{"formula": "CsHgI3", "sg": "Pmma", "xc": "r2SCAN+rVV10", "energy separation to the next conduction band at the CBM [eV]": 0.33, "minimum splitting between the top two valence bands near the VBM [eV]": 0.00, "mh* along the lightest direction [mₑ]": 2.43, "maximum eigenvalue of the hole effective-mass tensor [mₑ]": 5.35, "magnitude of the exchange splitting of the valence band edge [eV]": 0.00, "vertical energy spacing from the valence band edge to the next band below [eV]": 0.05}